Simulation summary

KPF6 (space group Fm-3m) / r2SCAN0 / calculated minimum direct band gap: 11.00 eV / theoretical density: 2.02 g/cc / formation energy ΔE_cp relative to the most competing phases: 25 meV atom⁻¹ [experimental value: KPF6 (α, cubic, Pa-3): density = 2.591 g/cm³]
KSnAs (space group No. 62) / r2SCAN+rVV10 / calculated minimum direct band gap: 0.53 eV
WOSeCl6 (space group C2) / HSE06 / calculated minimum direct band gap: 1.24 eV
AgTaO3 (space group P4/mbm) / r2SCANh / calculated minimum direct band gap: 2.95 eV / calculated electronic band gap E_g with SOC included: 2.89 eV / theoretical density: 9.26 g/cc / formation energy ΔE_cp relative to the most competing phases: -2 meV atom⁻¹ [experimental value: AgTaO3 (perovskite type): density = 9.244 g/cm³ (X-ray cell volume)]